Formula, Space group, Theory, Result
Zr2FeIr3Si4, "P-4m2, No. 115", r²SCAN+SOC, orbital moment μ_L of Fe for spins parallel to the c axis 0.005 μB; zirconium orbital moment m_orb for S ∥ a -0.002 μB; iron orbital moment m_orb for S ∥ a 0.127 μB
BaSrBiFeO6, "F-43m, No. 216", r²SCAN+SOC, iron orbital moment m_orb for S ∥ a 0.014 μB
Ti3FeAl3Ge2, "P-62m, No. 189", r²SCAN+SOC, orbital moment μ_L of Ti for spins parallel to the c axis -0.005 μB; titanium orbital moment m_orb for S ∥ a -0.006 μB
CaCo4Sn4Ge2, "I-42m, No. 121", r²SCAN+SOC, orbital moment μ_L of Co for spins parallel to the c axis 0.006 μB; cobalt orbital moment m_orb for S ∥ a 0.005 μB
Co2RhPt, "I4/mmm, No. 139", r²SCAN+SOC, orbital moment μ_L of Co for spins parallel to the c axis 0.073 μB
TiV2, "I4/mmm, No. 139", r²SCAN+SOC, V orbital magnetic moment (spin quantization axis along [1 −1 0]) -0.019 μB; orbital moment μ_L of V for spins parallel to the c axis -0.020 μB
Ta3VRu4, "Pmmm, No. 47", r²SCAN+SOC, μ_orb of V (spins ∥ b) -0.007 μB; vanadium orbital moment m_orb for S ∥ a -0.022 μB
Ta2Ni3Ge, "P6_3/mmc, No. 194", r²SCAN+SOC, orbital moment μ_L of Ta for spins parallel to the c axis -0.050 μB; orbital moment μ_L of Ni for spins parallel to the c axis 0.050 μB; tantalum orbital moment m_orb for S ∥ a -0.048 μB; nickel orbital moment m_orb for S ∥ a 0.050 μB
Bi25FeO40, P23, r²SCAN+SOC, iron orbital moment m_orb for S ∥ a 0.012 μB
Fe3NiAs8, "P2/m, No. 10", r²SCAN+SOC, μ_orb of Ni (spins ∥ b) 0.005 μB
V2CoGa, "P4/mmm, No. 123", r²SCAN+SOC, orbital moment μ_L of Co for spins parallel to the c axis 0.064 μB; cobalt orbital moment m_orb for S ∥ a 0.056 μB
ZnMn3O7, "R-3, No. 148", r²SCAN+SOC, manganese orbital moment m_orb for S ∥ a -0.014 μB
Ca2CoIr3, "R-3m, No. 166", r²SCAN+SOC, orbital moment μ_L of Co for spins parallel to the c axis 0.129 μB; cobalt orbital moment m_orb for S ∥ a 0.084 μB; iridium orbital moment m_orb for S ∥ a 0.034 μB
VPt9Al2, "P4/mmm, No. 123", r²SCAN+SOC, orbital moment μ_L of V for spins parallel to the c axis 0.051 μB; vanadium orbital moment m_orb for S ∥ a 0.042 μB
Ti2CoIr9, "P4/mmm, No. 123", r²SCAN+SOC, orbital moment μ_L of Ti for spins parallel to the c axis -0.011 μB; titanium orbital moment m_orb for S ∥ a -0.003 μB
TaFeCoAl, "F-43m, No. 216", r²SCAN+SOC, orbital moment μ_L of Co for spins parallel to the c axis 0.059 μB; cobalt orbital moment m_orb for S ∥ a 0.050 μB
AgMn4S8, "F-43m, No. 216", r²SCAN+SOC, silver orbital moment m_orb for S ∥ a 0.010 μB
CoPd6Pt, C2/m, r²SCAN+SOC, μ_orb of Co (spins ∥ b) 0.097 μB; μ_orb of Pt (spins ∥ b) 0.156 μB
ScNi8, "I4/mmm, No. 139", r²SCAN+SOC, orbital moment μ_L of Sc for spins parallel to the c axis -0.004 μB; scandium orbital moment m_orb for S ∥ a -0.004 μB
Co2NiGa, "Cmcm, No. 63", r²SCAN+SOC, orbital moment μ_L of Co for spins parallel to the c axis 0.068 μB; orbital moment μ_L of Ni for spins parallel to the c axis 0.006 μB; cobalt orbital moment m_orb for S ∥ a 0.058 μB; nickel orbital moment m_orb for S ∥ a 0.001 μB
VMnRu2, "Fm-3m, No. 225", r²SCAN+SOC, vanadium orbital moment m_orb for S ∥ a -0.007 μB; manganese orbital moment m_orb for S ∥ a 0.020 μB
Hf2ZrFe3, "P4/mmm, No. 123", r²SCAN+SOC, hafnium orbital moment m_orb for S ∥ a -0.002 μB
FeRhAu, "Cmcm, No. 63", r²SCAN+SOC, gold orbital moment m_orb for S ∥ a 0.029 μB; orbital moment μ_L of Au for spins parallel to the c axis 0.031 μB
Zr2CoAl3, R-3m, r²SCAN+SOC, m_orb(Co) for M ∥ [0.50 1 −0.32] 0.077 μB; zirconium orbital moment m_orb for S ∥ a 0.000 μB; cobalt orbital moment m_orb for S ∥ a 0.078 μB